Simulation summary

| compound | symmetry | theory | density [g/cm3] | E_hull (compound itself excluded from the hull) [meV/atom] | E_coh [eV per atom] |
|---|---|---|---|---|---|
| LiFeCl4 | P-42c | r2SCAN+rVV10 | 2.27 | 17 | 3.43 |